DFT results

Within r2SCAN, Nb₆Hf₃Se [Cmcm] is found to have a unit cell volume (Z = 4) of 759.6 Å³.

Within r2SCAN, Zn₂Cu₁₅Ca₂ [R3̄m] is found to have a conventional cell volume (hexagonal axes) of 783.8 Å³ and a number of atoms in the cell of 57.

CdCaSrP₂ [P3m1] was studied in r2SCANh, where its unit-cell volume equals 129.8 Å³ and its number of atoms in the cell equals 5.

Within rVV10, HfNbSTe₃ [P3m1] is found to have a cell volume of 163.9 Å³ and a number of atoms in the cell of 6.

Within HISS, Sc3Ir2Ga [P4/mmm] is found to have a unit-cell volume (Z = 1) of 102.4 Å³.

GeSb₂Se₄ [R3̄m] was studied in r2SCAN, where its cell volume (hexagonal axes) equals 563.4 Å³ and its number of atoms in the cell equals 21.

potassium bisulfide [Cmcm] was studied in r2SCAN, where its unit cell volume equals 272.1 Å³ and its number of formula units Z equals 4.

Within r2SCAN, Pd₅Pt₄ [I4/mmm] is found to have a unit-cell volume (Z = 2) of 274.9 Å³ and a volume per atom of 15.27 Å³.

Within r2SCAN, Ru₂ThSi₂ [I4/mmm] is found to have a cell volume V (10 atoms) of 172.6 Å³ and a volume per atom of 17.26 Å³.

Pd₉Hf₃K₂As₃P₄ [P6̄] was studied in r2SCAN+rVV10, where its conventional cell volume equals 353.9 Å³ and its number of atoms in the cell equals 21.

Y2Mg3Cu [P63/mmc] was studied in r2SCAN, where its unit cell volume equals 279.4 Å³ and its number of atoms in the cell equals 12.

Within r2SCAN+U, ramsdellite titania is found to have a volume of the unit cell (Z = 4) of 137.0 Å³.

Within PET-OMat-S (machine-learned potential), aluminium arsenide is found to have a unit cell volume of 188.4 Å³, a number of atoms in the cell of 8 and a volume per atom of 23.55 Å³.

Sn₄CdZnSr₄O₂S₁₂ [P4̄] was studied in MACE-MPA-0 (machine-learned potential), where its unit cell volume equals 623.2 Å³ and its number of formula units Z equals 1.

americium diiodide [P2₁/c] was studied in PBEsol (remark: doubtful), where its cell volume equals 444.4 Å³ and its number of atoms in the cell equals 12.

CuAlAsBr [I212121] was studied in PET-OMAD-S (machine-learned potential), where its unit cell volume equals 370.6 Å³, its number of formula units Z equals 4 and its volume per atom equals 23.16 Å³.